DFT results

Compound  Symmetry  Method  Remark  Result
rhombohedral molybdenum disulfide  R-3m  optPBE-vdW  -  volume of the conventional unit cell (hexagonal axes, 9 atoms) 167.5 Å³
MgAl2SiC3  Pnma  DFT-r2SCAN  -  unit cell volume 308.3 Å³; number of atoms in the cell 28
cubic KBaHgSb  F-43m  DFT-HSE06  -  unit-cell volume (16 atoms) 581.9 Å³
Li2ReBr6  R-3  rVV10  not the ground state  volume of the conventional unit cell (hexagonal axes) 690.1 Å³; number of atoms in the cell 27; volume per atom 25.56 Å³
Ca3Ti2O7  I4/mmm  DFT-PBEsol  -  conventional cell volume 285.3 Å³; number of formula units Z 2; volume per atom 11.89 Å³
tetragonal Ni3InAl2  P4/mmm  DFT-HSE06  -  unit cell volume 77.29 Å³; number of atoms in the cell 6
cubic sodium oxide  Pn-3m  DFT (LDA)  -  unit cell volume 118.6 Å³; number of formula units Z 2; volume per atom 19.77 Å³
rhombohedral CsK3CdAsP  R3m  DFT-r2SCAN  -  unit cell volume (hexagonal axes) 842.1 Å³; number of atoms in the cell 21
tetragonal SrAgSn3  I4mm  DFT-PBEsol  -  volume of the unit cell 273.7 Å³; number of formula units Z 2
orthorhombic Al4HfTiO10  Amm2  DFT-r2SCAN  -  conventional cell volume (32 atoms) 338.9 Å³
orthorhombic AgInTeSe  Pmm2  MACE-MPA-0 (machine-learned potential)  -  volume of the unit cell 128.1 Å³; number of atoms in the cell 4; volume per atom 32.04 Å³
tetragonal SnGeO4  P-42_1m  PBE+D3(BJ)  -  unit cell volume 133.4 Å³; number of atoms in the cell 12
orthorhombic MoPt2  Immm  DFT-r2SCAN  -  cell volume V 90.65 Å³; number of atoms in the cell 6
rhombohedral Sc5Al2N7  R-3m  PET-OMAD-S (machine-learned potential)  -  cell volume (hexagonal axes, Z = 3) 433.6 Å³
ScIn2AlO6  Cm  MACE-MPA-0 (machine-learned potential)  doubtful: it relaxed to a cell whose proportions differ from the given one's by over 8%  unit cell volume (20 atoms) 259.7 Å³
MgSc4Se5  I4/m  DFT-r2SCAN  -  volume of the conventional unit cell 408.0 Å³; number of formula units Z 2